Simulation summary

r²SCAN gives Ir₂RhBa₄O₁₀ (Cmc2₁, orthorhombic) a bulk modulus of 106 GPa. r²SCAN predicts that TiMnN₂ (P4/mmm, tetragonal) has a bulk modulus of 241 GPa. r2SCAN+U predicts that Mo₂MnBa₃O₉ (C2, monoclinic) has a bulk modulus of 132 GPa. r²SCAN gives Li2InBiBr6 (R-3) a bulk modulus of 14 GPa. r²SCAN predicts that HfZr4Zn3 (P4/mmm) has a bulk modulus of 110 GPa. r²SCAN gives Al₄Pd₂Ca (P4₂/mnm, tetragonal) a bulk modulus of 100 GPa. r²SCAN predicts that AlRh₄Mg₂Ge (P4/mmm, tetragonal) has a bulk modulus of 179 GPa. r²SCAN gives In₈Rh₃Li₅ (Pm3̄m, cubic) a bulk modulus of 76 GPa.